DFT results

Ag1 Te8 V4 (R-3m, No. 166); r²SCAN+rVV10; energy above hull: 123 meV/atom; cohesive energy: 3.68 eV/atom; states at Fermi level: 0.36 per eV per atom; unenhanced Sommerfeld coefficient: 10.9 mJ/(mol K²); density: 6.40 g/cm³; formation energy with spin-orbit coupling: -0.377 eV/atom
C11b Cr2Al (I4/mmm); PBEsol+DMFT; electronic heat capacity coefficient γ: 9.867 mJ/(mol K²)
glassy Fe–Co–Ni–P (62 at.% Fe, 14 at.% Co, 7 at.% Ni and 17 at.% P); DFT-r2SCAN (remark: a learned potential made the glass; some cells are partly ordered); vibrational entropy at 300 K: 3.50 k_B per atom; zero-point energy: 38.7 meV/atom
Ag1 Mg3 Pd1 (Cmcm, No. 63); DFT-r2SCAN; energy above hull: 19 meV/atom; cohesive energy: 2.80 eV/atom; states at Fermi level: 0.31 per eV per atom; unenhanced Sommerfeld coefficient: 3.70 mJ/(mol K²); density: 5.34 g/cm³